Within PBEsol+DMFT, AlB2-type CrB2 in P6/mmm is found to have an electronic specific-heat coefficient γ of 18.393 mJ/(mol K²). In experiments on CrB2 (P6/mmm), the Sommerfeld coefficient is 13.59 mJ/(mol K²).